Simulation summary

Compound & Method & Result \\
\hline
TaP(001) grown on cubic GeTe(100) & r²SCAN+rVV10 & shortest nearest-neighbor distance across the interface 2.46 angstrom \\
Ta$_{2}$C(01-11) grown on AlInAs$_{2}$(100) [zincblende (110)] & r²SCAN+rVV10 & shortest nearest-neighbor distance across the interface 2.53 angstrom; interface dipole potential step ΔV 0.28 eV \\
I41md NbAs(001) on Pnma Ni2Si(001) & r²SCAN+rVV10 & shortest nearest-neighbor distance across the interface 2.30 angstrom \\
MgGeP$_{2}$(001) grown on tetragonal BaTiO$_{3}$(100) & r²SCAN+rVV10 & shortest nearest-neighbor distance across the interface 1.69 angstrom \\